First-principles data

Q: What does DFT-r2SCAN give for Al3MgLa [I-4m2]?
A: The imaginary part of the interband dielectric function at 3 eV is 17 and the imaginary part of the interband dielectric function at 5 eV is 6.5.

Task: estimate the r²SCAN+rVV10 with HSE06 band edges result for a Se_Te center in Cs2Te2 [Pbam] (at the chemical potential limit most favorable to the defect).
Answer: ΔH_f (E_F = E_VBM + E_g/2) 0.06 eV

Q: What does DFT-r2SCAN give for Mo2Ti [Fmmm]?
A: The d_NN(Mo–Mo) is 2.66 Å and the minimum Ti–Mo interatomic distance is 2.72 Å.

Task: estimate the DFT-r2SCAN result for ScMgZn2 [P63/mmc].
Answer: d_NN(Zn–Zn) 2.49 Å, minimum Mg–Zn interatomic distance 2.74 Å and minimum Sc–Zn interatomic distance 2.79 Å